First-principles data

r²SCAN+rVV10 shifted to the HSE06 gap predicts that FrAcPo₂ [R3̄m] has a refractive index n (λ → ∞) of 2.50, an electronic contribution to the dielectric constant of 6.26, a real part of the complex refractive index at 589 nm of 2.87, a static electronic birefringence of 0.087, a birefringence value (Δn) at λ = 589 nm of 0.182 and a photon energy at which the direct absorption coefficient reaches 1 μm⁻¹ of 2.43 eV.
r²SCAN+rVV10 shifted to the HSE06 gap predicts that K3AlBi2 [Ibam] has a refractive index n (λ → ∞) of 2.90, an electronic contribution to the dielectric constant of 8.41, a real part of the complex refractive index at 589 nm of 3.27, a static electronic birefringence of 0.213, a birefringence value (Δn) at λ = 589 nm of 0.660 and a photon energy at which the direct absorption coefficient reaches 1 μm⁻¹ of 1.09 eV.
r²SCAN shifted to the HSE06 gap predicts that La2WN4 [Fddd] has a refractive index n (λ → ∞) of 2.53, an electronic contribution to the dielectric constant of 6.42, a real part of the complex refractive index at 589 nm of 2.68, a static electronic birefringence of 0.108, a birefringence value (Δn) at λ = 589 nm of 0.125 and a photon energy at which the direct absorption coefficient reaches 1 μm⁻¹ of 2.79 eV.
r²SCAN+U shifted to the HSE06 gap predicts that RbV(SO₄)₂ [R3̄] has a refractive index n (λ → ∞) of 1.65, an electronic contribution to the dielectric constant of 2.72, a real part of the complex refractive index at 589 nm of 1.67, a static electronic birefringence of 0.007, a birefringence value (Δn) at λ = 589 nm of 0.010 and a V-number of 41.